Simulation summary

## Ag₂Hf(PO₄)₂ [P3̄], spin polarization neglected
r2SCANh results
computed smallest direct gap: 3.74 eV
volumetric mass density: 5.17 g/cc

## RaNi₃V₂O₈(OH)₂ [R3̄m]
HSE06 results
computed smallest direct gap: 3.92 eV
computed E_gap with SO coupling: 3.89 eV

## CsNaTiS₃ [C2/c]
HSE06 results
computed smallest direct gap: 2.33 eV
computed E_gap with SO coupling: 2.33 eV

## K₂(PF₆)Br [C2/m]
HSE06 results
computed smallest direct gap: 5.95 eV
computed E_gap with SO coupling: 5.80 eV
computed smallest direct gap including spin–orbit coupling (SOC): 5.80 eV

## ordered Cs₃OBr₀.₅Cl₀.₅ [R3]
HSE06 results
computed smallest direct gap: 1.85 eV
computed E_gap with SO coupling: 1.85 eV

## Ba7Br2Cl12 [P-6]
HSE06 results
computed smallest direct gap: 5.92 eV
computed E_gap with SO coupling: 5.79 eV
computed smallest direct gap including spin–orbit coupling (SOC): 5.79 eV

## Ca₂ZnSeS₂ [Cmc2₁]
HSE06 results
computed smallest direct gap: 3.23 eV
computed E_gap with SO coupling: 3.22 eV
volumetric mass density: 3.03 g/cc
formation energy with respect to competing phases: 177 meV atom⁻¹

## green phase BaGd₂CuO₅
r2SCANh results
computed smallest direct gap: 3.01 eV